1. Nb₃Sr₂BaO₉ (P4/mmm, tetragonal): GGA-PBEsol unit cell volume 197.3 Å³, number of atoms in the cell 15
2. NaCl-type SnSb: GGA-PBE unit cell volume 236.9 Å³, number of formula units Z 4
3. InNb₂ (I4/mmm, tetragonal): PET-OMAD-S (machine-learned potential) conventional cell volume 113.1 Å³, number of atoms in the cell 6, volume per atom 18.85 Å³
4. SnZnCu₂STe₃ (P1, triclinic): GGA-PBEsol unit-cell volume (Z = 1) 205.0 Å³
5. SrPd4Al (P4/mmm): r²SCAN cell volume V 205.4 Å³, number of atoms in the cell 12
6. CuCoY₂C (P4/mmm, tetragonal): rSCAN unit cell volume 86.96 Å³, number of atoms in the cell 5
7. PtLa₂Si₃ (C2, monoclinic): MACE-MPA-0 (machine-learned potential) unit cell volume (12 atoms) 262.2 Å³
8. Sn₂ZnNiU₂ (P6̄m2, hexagonal): r²SCAN (remark: doubtful) conventional cell volume 121.5 Å³, number of formula units Z 1
9. Ti₂Pb₂P₃F₃ (Pmmm, orthorhombic): GGA-PBEsol conventional cell volume 173.4 Å³, number of atoms in the cell 10, volume per atom 17.34 Å³
10. Fe₄DySi₂ (P4₂/mnm, tetragonal): SevenNet-0 (machine-learned potential) unit cell volume (Z = 2) 187.5 Å³
11. NbAsP (C2/m): r²SCAN volume of the unit cell (Z = 4) 207.0 Å³
12. CrSmTeO₆ (P3̄1c, trigonal): r²SCAN+U volume of the unit cell 229.3 Å³, number of formula units Z 2
13. H2S (I41/acd): r²SCAN+rVV10 conventional cell volume 752.2 Å³, number of formula units Z 16
14. Cu₃Lu₂LaSi₃ (P6̄m2, hexagonal): r²SCAN cell volume V (Z = 1) 167.4 Å³
15. In₁₂Pt₇Ba₂ (P6̄, hexagonal): r²SCAN cell volume V (Z = 1) 465.8 Å³, volume per atom 22.18 Å³
16. TaPbSe₂ (P6̄m2, hexagonal): r²SCAN+rVV10 volume of the unit cell (4 atoms) 96.32 Å³
17. calcite-type AlBO3 (R-3c): r²SCAN+rVV10 cell volume V (hexagonal axes) 236.1 Å³, number of formula units Z 6, volume per atom 7.870 Å³
18. AlLiRb₂Cl₆ (Fm3̄m, cubic): r²SCAN cell volume V 956.1 Å³, number of formula units Z 4
19. Ni₄BC (I422, tetragonal): BEEF-vdW cell volume 105.8 Å³, number of atoms in the cell 12
20. TiF3 (Pm): r²SCAN+U cell volume (8 atoms) 88.08 Å³
21. ZrP (R3m): GGA-PBEsol unit-cell volume (hexagonal axes) 217.5 Å³, number of formula units Z 6
22. AgTlS (Pnma, orthorhombic): r²SCAN volume of the conventional unit cell (12 atoms) 291.6 Å³, volume per atom 24.30 Å³
23. KH₄IF₄ (Amm2, orthorhombic): r²SCAN cell volume V (20 atoms) 349.4 Å³
24. C₁₅H₁₉NO₂ (P1̄, triclinic): r²SCAN+rVV10 unit cell volume 576.5 Å³, number of atoms in the cell 74
25. ordered SrMo₂Si₁.₅Ge₀.₅C (I4mm, tetragonal): GGA-PBEsol unit cell volume (24 atoms) 392.0 Å³, volume per atom 16.33 Å³
26. Al₂B₆P₂Sb₅As (Cm, monoclinic): PET-OMAD-S (machine-learned potential) conventional cell volume (Z = 2) 571.6 Å³, volume per atom 17.86 Å³
27. MnCu₆La₄S₁₀ (P1̄, triclinic): AM05 conventional cell volume (Z = 1) 390.4 Å³
28. SnHfS₄ (Cm, monoclinic): r²SCAN volume of the conventional unit cell (Z = 4) 620.2 Å³
29. Ba2Mn2NiSb4 (P4mm): GGA-PBE cell volume V (Z = 1) 242.2 Å³
30. TaSi₃Ge₄ (Pm, monoclinic): GGA-PBEsol volume of the conventional unit cell (Z = 1) 179.6 Å³
31. MoK₂Cl₄ (P4/mmm, tetragonal): r²SCAN cell volume V 409.5 Å³, number of formula units Z 2
32. ordered Mo₀.₅W₀.₅C (P1̄, triclinic): r²SCAN conventional cell volume 90.28 Å³, number of atoms in the cell 8